Computed values

compound	space group	method	result
SrSn3Te4	Cmmm, No. 65	r2SCAN+rVV10	Sn–Te nearest-neighbor distance 3.17 angstrom; Sr–Te nearest-neighbor distance 3.27 angstrom
Ca5PtAg2	Pbam, No. 55	r2SCAN	Ca–Pt nearest-neighbor distance 2.82 angstrom; Ca–Ag nearest-neighbor distance 3.15 angstrom
RbAg2NbCl8	P-1, No. 2	r2SCAN+rVV10	Nb–Cl nearest-neighbor distance 2.35 angstrom; Ag–Cl nearest-neighbor distance 2.50 angstrom; Rb–Cl nearest-neighbor distance 3.30 angstrom
Ca3Au4Al2	C2/m, No. 12	r2SCAN	Au–Al nearest-neighbor distance 2.56 angstrom; Ca–Au nearest-neighbor distance 3.00 angstrom
RbSrCuF6	Imma, No. 74	r2SCAN	Cu–F nearest-neighbor distance 1.87 angstrom; Sr–F nearest-neighbor distance 2.35 angstrom; Rb–F nearest-neighbor distance 2.79 angstrom
NiMo6Se8	P1	r2SCAN	Ni–Se nearest-neighbor distance 2.30 angstrom; Mo–Se nearest-neighbor distance 2.52 angstrom; Ni–Mo nearest-neighbor distance 2.53 angstrom
rhombohedral tricalcium silicate	-	r2SCAN	Si–O nearest-neighbor distance 1.60 angstrom; Ca–O nearest-neighbor distance 2.27 angstrom
Rh8InSb2	Immm, No. 71	r2SCAN	Rh–Sb nearest-neighbor distance 2.65 angstrom; shortest Rh–Rh bond length 2.72 angstrom; Rh–In nearest-neighbor distance 2.75 angstrom
AuGe2SiP4	Fmm2, No. 42	r2SCAN	Si–P nearest-neighbor distance 2.25 angstrom; Ge–P nearest-neighbor distance 2.37 angstrom; Au–P nearest-neighbor distance 2.41 angstrom
Ag3MnSc3S8	R-3m, No. 166	r2SCAN	Mn–S nearest-neighbor distance 2.40 angstrom; Sc–S nearest-neighbor distance 2.56 angstrom; Ag–S nearest-neighbor distance 2.76 angstrom
ScPt2In7	I4/mmm, No. 139	r2SCAN	Pt–In nearest-neighbor distance 2.74 angstrom; Sc–In nearest-neighbor distance 3.13 angstrom
Gd3AlO6	Cmc21, No. 36	r2SCAN	Al–O nearest-neighbor distance 1.77 angstrom; Gd–O nearest-neighbor distance 2.23 angstrom
KMnVS3	Cmcm, No. 63	r2SCAN	Mn–S nearest-neighbor distance 2.27 angstrom; V–S nearest-neighbor distance 2.52 angstrom; K–S nearest-neighbor distance 3.20 angstrom
ordered BaPt2Sb1.5As0.5	P-4m2, No. 115	r2SCAN	Pt–As nearest-neighbor distance 2.65 angstrom; Pt–Sb nearest-neighbor distance 2.65 angstrom; Ba–Sb nearest-neighbor distance 3.51 angstrom
KNa2NpI6	R3, No. 146	r2SCAN+rVV10	Np–I nearest-neighbor distance 3.13 angstrom; Na–I nearest-neighbor distance 3.14 angstrom; K–I nearest-neighbor distance 3.39 angstrom
TiAl7	Fm-3m, No. 225	r2SCAN	shortest Al–Al bond length 2.82 angstrom; Ti–Al nearest-neighbor distance 2.82 angstrom
BaInGa2	Pnma, No. 62	r2SCAN	shortest Ga–Ga bond length 2.57 angstrom; In–Ga nearest-neighbor distance 2.81 angstrom; Ba–Ga nearest-neighbor distance 3.48 angstrom
Sr3Pd2Sn4	C2/m, No. 12	r2SCAN	Pd–Sn nearest-neighbor distance 2.73 angstrom; Sr–Pd nearest-neighbor distance 3.16 angstrom; Sr–Sn nearest-neighbor distance 3.20 angstrom
Pm3Os2O10	C2/m, No. 12	r2SCAN	Os–O nearest-neighbor distance 1.90 angstrom; Pm–O nearest-neighbor distance 2.36 angstrom
Sr2Pd4Ga3Sn	P-4m2, No. 115	r2SCAN	Pd–Ga nearest-neighbor distance 2.53 angstrom; Pd–Sn nearest-neighbor distance 2.66 angstrom; Sr–Pd nearest-neighbor distance 3.34 angstrom
Bi12SiO20	I23	r2SCAN	Si–O nearest-neighbor distance 1.64 angstrom; Bi–O nearest-neighbor distance 2.12 angstrom
InN	F-43m	r2SCAN	In–N nearest-neighbor distance 2.16 angstrom
TaV2Ga	P4/mmm, No. 123	r2SCAN	Ta–V nearest-neighbor distance 2.71 angstrom; V–Ga nearest-neighbor distance 2.71 angstrom
Ba2SrGaO	P4/mmm, No. 123	r2SCAN+rVV10	Sr–O nearest-neighbor distance 2.49 angstrom; Ba–O nearest-neighbor distance 2.74 angstrom; Ba–Ga nearest-neighbor distance 3.70 angstrom
BaIn4Sn3	P4/mmm, No. 123	r2SCAN	shortest Sn–Sn bond length 2.87 angstrom; shortest In–In bond length 2.96 angstrom; In–Sn nearest-neighbor distance 2.99 angstrom; Ba–In nearest-neighbor distance 3.77 angstrom
RbBa2NpO5	Immm	r2SCAN	Np–O nearest-neighbor distance 2.13 angstrom; Ba–O nearest-neighbor distance 2.60 angstrom; Rb–O nearest-neighbor distance 3.28 angstrom
Ti2FePdSb2	I-42d, No. 122	r2SCAN	Ti–Fe nearest-neighbor distance 2.56 angstrom; Fe–Sb nearest-neighbor distance 2.57 angstrom; Pd–Sb nearest-neighbor distance 2.66 angstrom
MgHfCo2	P4/mmm	r2SCAN	Hf–Co nearest-neighbor distance 2.66 angstrom; Mg–Co nearest-neighbor distance 2.73 angstrom
Sc2Mg3Cu4	P-3m1, No. 164	r2SCAN	shortest Cu–Cu bond length 2.47 angstrom; Sc–Cu nearest-neighbor distance 2.64 angstrom; Mg–Cu nearest-neighbor distance 2.67 angstrom
Nb3AuC	Cmcm, No. 63	r2SCAN	Nb–C nearest-neighbor distance 2.16 angstrom; Nb–Au nearest-neighbor distance 2.82 angstrom
CuAl2Cr3S8	R3m	r2SCAN	Al–S nearest-neighbor distance 2.27 angstrom; Cu–S nearest-neighbor distance 2.28 angstrom; Cr–S nearest-neighbor distance 2.37 angstrom
AgAu2GeSe4	I222, No. 23	r2SCAN+rVV10	Ge–Se nearest-neighbor distance 2.39 angstrom; Au–Se nearest-neighbor distance 2.44 angstrom; Ag–Se nearest-neighbor distance 2.65 angstrom